Compound; Symmetry; Case; Functional; Softest optical mode frequency at q = 0 (negative if unstable) [cm^-1]
KInW₂O₈; P3̄m1; -; PET-OMat-S (machine-learned potential); 42.84
In₅GaSe₃S₃; P3m1; (0001) in-plane biaxial strain of +0.75%; r²SCAN+D3(BJ); 15.83